Simulation summary

rev-vdW-DF2 predicts that Pt2 Si2 Ti1 Zr1 in Pmc21 (remark: doubtful: it includes the strain energy of another functional's geometry) has a formation energy per atom of -1.07 eV per atom.
HSE06 hybrid DFT predicts that Cl2 Cu5 O8 Se2 in P21/c has a maximum absolute local magnetic moment on Cu (atomic-sphere integration) of 0.73 Bohr magnetons and a maximum absolute local magnetic moment on O (atomic-sphere integration) of 0.18 Bohr magnetons.
r2SCAN+SOC gives NaInGa2Br8 in P-3 a magnitude of the valence-band spin splitting of 0.00 meV, a k-linear spin-splitting coefficient of the valence band of 0.00 eV Å, a conduction-electron spin splitting of 0.00 meV and a spin-splitting parameter α of the conduction band of 0.00 eV Å.
r2SCAN meta-GGA predicts that Tl5AtF8 in I-4 has an in-plane (ab) hole effective mass of 2.5 m0 and a mh* (∥ c) of 2.6 m0.
r2SCAN meta-GGA predicts that ZrFeBC in P4/nmm has a real part of the dielectric function at 633 nm of 0.14 and an imaginary part of the dielectric function at 633 nm of 23.
MN12-SX gives TlKS in Pnma a median optical transition energy E_med of 5.019 eV.
r2SCAN+rVV10 gives Fm-3m Na2O(110) on F-43m SiGe(110) an ideal work of separation (W_sep) of 2.03 J/m2, a minimum distance across the interface d_min of 1.72 angstrom and an interface dipole of -3.72 eV.
r2SCAN meta-GGA gives Ir3 Si2 Sr1 in P6/mmm a CIE 1976 lightness of 81, a redness (a*) of -1, a b* (CIELAB color) of 0.00 and a chroma in the CIE L*a*b* colour space of 1.